moganite (silicon dioxide) (space group C2/c), biaxially strained by +3% in the (100) plane, cell otherwise fixed / DFT-PBEsol / lowest optical phonon at the zone centre (negative if imaginary) 41.60 cm⁻¹ / mean electronic relative permittivity 2.377 / long-wavelength refractive index (mean over directions) 1.542 [measured: unstrained SiO2 (amorphous): electronic permittivity 2.13 (293 K, square of refractive index); unstrained SiO2 (quartz, P3121): refractive index 1.544 (optical frequencies)]
LuScSi2O7 (space group C2) / DFT-PBEsol / lowest optical phonon at the zone centre (negative if imaginary) 117.3 cm⁻¹ / mean electronic relative permittivity 3.475 / long-wavelength refractive index (mean over directions) 1.864